Computed values

orthorhombic Ag4BaCa2 in Immm, No. 71
functional: r2SCAN
formation energy: -0.28 eV/atom

tetragonal InMgSn6 in P4/mmm, No. 123
functional: r2SCAN
formation energy: 0.14 eV/atom

rhombohedral Mg3O9Y4 in R32, No. 155
functional: r2SCAN
formation energy: -3.28 eV/atom

rhombohedral AsClSr2 in R-3m, No. 166
functional: HSE06
formation energy: -1.83 eV/atom

monoclinic Au2Br6Mn in C2/c, No. 15
functional: r²SCAN+U+rVV10
formation energy: -0.39 eV/atom

La2IrGe2 in C2/m
functional: r2SCAN
formation energy: -0.93 eV/atom

rhombohedral As4La5P in R-3m, No. 166
functional: PBEsol
formation energy: -1.54 eV/atom

triclinic AlCuNi4 in P-1, No. 2
functional: r2SCAN
formation energy: -0.20 eV/atom

Ca2InGaN2 in P4mm
functional: r2SCAN
formation energy: -0.78 eV/atom

monoclinic GaPt5 in C2/m, No. 12
functional: r2SCAN
formation energy: -0.27 eV/atom

monoclinic Cl8Ge3Tl2 in C2/m, No. 12
functional: r²SCAN+rVV10
formation energy: -0.98 eV/atom

trigonal GeSi9Sn2 in P3m1, No. 156
functional: r²SCAN+rVV10
formation energy: 0.12 eV/atom

tetragonal CrGaRu2Zn in P4/mmm, No. 123, periodic 1/1 multilayer
functional: MACE-MPA-0 (machine-learned potential)
formation energy: -0.06 eV/atom

cubic BaO6SrWZn in F-43m, No. 216
functional: r²SCAN+rVV10
formation energy: -2.76 eV/atom

tetragonal FeIr2Li in I4/mmm, No. 139, treated as non-magnetic
functional: r2SCAN
formation energy: 0.22 eV/atom

triclinic LiO6PPu in P-1, No. 2
functional: r2SCAN
formation energy: -2.62 eV/atom

hexagonal Ga3Ni2Zr in P6/mmm, No. 191
functional: r2SCAN
formation energy: -0.51 eV/atom

orthorhombic Cr3Se2Te in Cmcm, No. 63
functional: r²SCAN+rVV10
formation energy: -0.55 eV/atom

NaLaZr2O6 in Pmn21
functional: LDA
remark: doubtful: it includes the strain energy of another functional's geometry
formation energy: -3.57 eV/atom

C15H12N4OS in P-1
functional: r²SCAN+rVV10
formation energy: -0.04 eV/atom

Ge6SiO8 in P63mc
functional: r2SCAN
formation energy: -1.53 eV/atom

monoclinic Pa5Zr in C2/m, No. 12
functional: r2SCAN
formation energy: 0.01 eV/atom

δ-NTa
functional: rVV10
formation energy: -0.83 eV/atom
experiment: NTa (phase not stated): formation enthalpy = -243.3 kJ/mol, or -1.261 eV/atom (298 K)

monoclinic CdCu2S2Se2Sn in C2, No. 5
functional: r2SCAN
formation energy: -0.49 eV/atom

orthorhombic AsBa2MgP in Cmc21, No. 36
functional: r²SCAN+rVV10
formation energy: -1.24 eV/atom

Sr2Ga2Al2TeS7 in Cm
functional: WC
formation energy: -1.25 eV/atom

tetragonal Bi2CdPb in I-42d, No. 122
functional: HSE06
formation energy: 0.10 eV/atom

LiGaCr4S8 in F-43m
functional: r2SCAN
formation energy: -1.11 eV/atom

tetragonal CdHfRu2 in P4/mmm, No. 123
functional: PET-OMat-S (machine-learned potential)
formation energy: -0.16 eV/atom

monoclinic Mo2V7W2 in C2/m, No. 12
functional: r2SCAN
formation energy: -0.08 eV/atom

cubic AuBrCs2 in Fm-3m, No. 225
functional: PBEsol
formation energy: -1.02 eV/atom

orthorhombic HfNZr2 in Cmc21, No. 36
functional: r2SCAN
formation energy: -1.03 eV/atom